Calculations on Ag4AlLa (space group Cmmm) with r²SCAN yield a field gradient Vzz (La) of 6.28 ×10²¹ V/m², a field gradient's asymmetry (La) of 0.32, a quadrupole coupling size (La) of 31.3 MHz, a highest NQR line (La) of 6.64 MHz, a field gradient Vzz (Al) of 0.48 ×10²¹ V/m² and a field gradient's asymmetry (Al) of 0.63.
With r²SCAN, we obtain for AgKO2 (space group C2/m) a volume of 16.3 Å³ per atom.
With r²SCAN, we obtain for Be2Se3Zn (space group Cc) (remark: signs depend on the cell's orientation) a Pockels coefficient (r33) of -0.60 pm/V, a Pockels coefficient (r21) of -0.50 pm/V, a Pockels coefficient (r62) of -0.45 pm/V, a Pockels coefficient (r11) of 0.44 pm/V, a Pockels coefficient (r51) of 0.36 pm/V and a Pockels coefficient (r23) of 0.32 pm/V.
Calculations on Hf3Zr3AuSb2 (space group P-62m) with r²SCAN yield an interband ε2 (3 eV) of 12 and an interband ε2 (5 eV) of 8.6.
With r²SCAN, we obtain for In2La9Sn (space group P4/mmm) a states at the Fermi level per eV per atom of its element (La 5d) of 1.16, a states at the Fermi level per eV per atom of its element (La 4f) of 0.12, a states at the Fermi level per eV per atom of its element (In 5s) of 0.008, a states at the Fermi level per eV per atom of its element (In 5p) of 0.43, a states at the Fermi level per eV per atom of its element (Sn 5s) of 0.008 and a states at the Fermi level per eV per atom of its element (Sn 5p) of 0.17.
Calculations on CaV4O10 (space group Pmm2) with r²SCAN+U yield a hole mass (along a) of 3.9 m_e and a hole mass (along b) of 41 m_e.
Calculations on ordered Sr0.5Ca0.5Sb2 (space group P-1) (biaxially strained by +1% in the (001) plane, cell otherwise fixed) with PBEsol yield a density of states within about 0.4 eV of the Fermi level of 0.310 states/eV per atom, an energy relative to the unstrained cell of 1.680 meV/atom and a mean in-plane stress, positive in tension of 0.969 GPa.
With r²SCAN+rVV10, we obtain for BaInSb (space group Cm) a mean Bader charge (Ba) of 1.25 e, a mean Bader charge (In) of -0.05 e and a mean Bader charge (Sb) of -1.20 e.